Within r2SCAN+rVV10, AgBiCl2O [P21/m] is found to have a net magnetic moment per f.u. of 0.00 μ_B.